First-principles data

CaSbF5 (P21/c, no. 14) by r2SCAN => electron Frohlich coupling 4.83, electron polaron binding 261 meV, electron polaron mass 3.4 m_e, hole Frohlich coupling 8.82, mean longitudinal polar phonon 50 meV
SrMg2GaSi (I4mm) by r2SCAN => unscreened plasma energy of free electrons 4.07 eV, least unscreened plasma energy over polarisations 3.02 eV, lowest plasmon 12.50 eV, sunlight absorbed by an opaque piece 49 %, daylight through a 10 nm film 26 %, width of hyperbolic range 0.36 eV